DFT results

CrSi (space group P4/nmm) by r2SCAN meta-GGA => principal component of the electric field gradient at the chromium site -1.78 ×10²¹ V/m², EFG asymmetry parameter η at the Cr site 0.00, absolute value of eQV_zz/h at the chromium nucleus 6.46 MHz, highest Cr NQR frequency 3.23 MHz, principal component of the electric field gradient at the silicon site -2.56 ×10²¹ V/m², EFG asymmetry parameter η at the Si site 0.00
orthorhombic BaSmCuS3 (space group Cmcm) by r2SCAN meta-GGA => principal component of the electric field gradient at the barium site 2.72 ×10²¹ V/m², EFG asymmetry parameter η at the Ba site 0.56, absolute value of eQV_zz/h at the barium nucleus 15.5 MHz, highest Ba NQR frequency 8.16 MHz, principal component of the electric field gradient at the copper site -1.49 ×10²¹ V/m², EFG asymmetry parameter η at the Cu site 0.54
cubic DyBe13 (space group Fm-3c) by r2SCAN meta-GGA => principal component of the electric field gradient at the dysprosium site 0.00 ×10²¹ V/m²
tetragonal HoCoC (space group P42/mmc) by r2SCAN meta-GGA => principal component of the electric field gradient at the cobalt site -12.1 ×10²¹ V/m², EFG asymmetry parameter η at the Co site 0.09, absolute value of eQV_zz/h at the cobalt nucleus 123 MHz, highest Co NQR frequency 26.3 MHz, principal component of the electric field gradient at the carbon site -2.65 ×10²¹ V/m², EFG asymmetry parameter η at the C site 0.05
triclinic Dy2Zn(SO4)2(TeO3)2 (space group P-1) by r2SCAN meta-GGA => principal component of the electric field gradient at the zinc site -4.86 ×10²¹ V/m², EFG asymmetry parameter η at the Zn site 0.73, absolute value of eQV_zz/h at the zinc nucleus 14.3 MHz, highest Zn NQR frequency 3.97 MHz, principal component of the electric field gradient at the tellurium site -49.3 ×10²¹ V/m², EFG asymmetry parameter η at the Te site 0.15
K2MnHf3S8 (space group R3m) by r²SCAN+rVV10 => principal component of the electric field gradient at the manganese site 0.65 ×10²¹ V/m², EFG asymmetry parameter η at the Mn site 0.02, absolute value of eQV_zz/h at the manganese nucleus 5.18 MHz, highest Mn NQR frequency 1.56 MHz, principal component of the electric field gradient at the hafnium site 6.49 ×10²¹ V/m², EFG asymmetry parameter η at the Hf site 0.22
orthorhombic Ag3TaTe2Se2 (space group Cmm2) by r²SCAN+rVV10 => principal component of the electric field gradient at the selenium site -7.19 ×10²¹ V/m², EFG asymmetry parameter η at the Se site 0.00
hexagonal YScAl6 (space group P-6m2) by r2SCAN meta-GGA => principal component of the electric field gradient at the yttrium site 3.05 ×10²¹ V/m², EFG asymmetry parameter η at the Y site 0.00, principal component of the electric field gradient at the scandium site 0.97 ×10²¹ V/m², EFG asymmetry parameter η at the Sc site 0.00, absolute value of eQV_zz/h at the scandium nucleus 5.16 MHz, highest Sc NQR frequency 1.11 MHz
Y2RuCuC (space group P4/mmm) by r2SCAN meta-GGA => principal component of the electric field gradient at the yttrium site -16.8 ×10²¹ V/m², EFG asymmetry parameter η at the Y site 0.52, principal component of the electric field gradient at the ruthenium site -30.4 ×10²¹ V/m², EFG asymmetry parameter η at the Ru site 0.00, absolute value of eQV_zz/h at the ruthenium nucleus 338 MHz, highest Ru NQR frequency 101 MHz
Pt2CrS6 (space group C2/m) by r²SCAN+rVV10 => principal component of the electric field gradient at the chromium site 1.50 ×10²¹ V/m², EFG asymmetry parameter η at the Cr site 0.09, absolute value of eQV_zz/h at the chromium nucleus 5.43 MHz, highest Cr NQR frequency 2.72 MHz
orthorhombic ordered LaMg0.5Zn2.5 (space group Cmcm) by r2SCAN meta-GGA => principal component of the electric field gradient at the magnesium site 1.77 ×10²¹ V/m², EFG asymmetry parameter η at the Mg site 0.51, absolute value of eQV_zz/h at the magnesium nucleus 8.54 MHz, highest Mg NQR frequency 2.45 MHz
tetragonal Sr2IrSnN (space group P4/mmm) by r2SCAN meta-GGA => principal component of the electric field gradient at the nitrogen site -5.20 ×10²¹ V/m², EFG asymmetry parameter η at the N site 0.00, absolute value of eQV_zz/h at the nitrogen nucleus 2.57 MHz, highest N NQR frequency 1.93 MHz
orthorhombic Ca5In2Bi6 (space group Pbam) by r²SCAN+rVV10 => principal component of the electric field gradient at the indium site 5.72 ×10²¹ V/m², EFG asymmetry parameter η at the In site 0.27, absolute value of eQV_zz/h at the indium nucleus 107 MHz, highest In NQR frequency 17.7 MHz
monoclinic Sc6As2PSe3 (space group C2/m) by r2SCAN meta-GGA => principal component of the electric field gradient at the arsenic site 0.41 ×10²¹ V/m², EFG asymmetry parameter η at the As site 0.69, absolute value of eQV_zz/h at the arsenic nucleus 3.07 MHz, highest As NQR frequency 1.65 MHz, principal component of the electric field gradient at the phosphorus site -0.25 ×10²¹ V/m², EFG asymmetry parameter η at the P site 0.41
orthorhombic Y2Co3Ga9 (space group Cmcm) by r2SCAN meta-GGA => principal component of the electric field gradient at the yttrium site 0.29 ×10²¹ V/m², EFG asymmetry parameter η at the Y site 0.12
monoclinic K2LiVBr6 (space group C2/m) by r²SCAN+U+rVV10 => principal component of the electric field gradient at the potassium site 0.72 ×10²¹ V/m², EFG asymmetry parameter η at the K site 0.71, absolute value of eQV_zz/h at the potassium nucleus 1.05 MHz, highest K NQR frequency 0.567 MHz, principal component of the electric field gradient at the lithium site -0.035 ×10²¹ V/m², EFG asymmetry parameter η at the Li site 0.63